Simulation summary

DFT-r2SCAN gives IrTeSe2 (space group P1, no. 1) an interband transition threshold of 0.82 eV, a solar absorptivity of the opaque material of 57 %, a visible light transmittance of a 10 nm film of 26 %, a width of the hyperbolic region of 0.00 eV and an interband ε2 averaged over 800–2500 nm of 4.8. r2SCAN+rVV10 gives Cs2AgI (space group Cmcm) an interband transition threshold of 0.58 eV, a solar absorptivity of the opaque material of 76 %, a visible light transmittance of a 10 nm film of 77 %, a width of the hyperbolic region of 0.04 eV and an interband ε2 averaged over 800–2500 nm of 4.6. r2SCAN+rVV10 gives Ca3BiP (space group P2/m, no. 10) an interband transition threshold of 1.19 eV, a solar absorptivity of the opaque material of 66 %, a visible light transmittance of a 10 nm film of 39 %, a width of the hyperbolic region of 0.00 eV and an interband ε2 averaged over 800–2500 nm of 0.99.